DFT results

compound  symmetry  method  interband imaginary permittivity ε″ at 0.5 eV  interband imaginary permittivity ε″ at 0.75 eV  interband imaginary permittivity ε″ at 1 eV  interband imaginary permittivity ε″ at 1.25 eV  interband imaginary permittivity ε″ at 1.5 eV  interband imaginary permittivity ε″ at 2 eV
La2WC2  P42/mnm  r²SCAN  21  36  38  26  22  19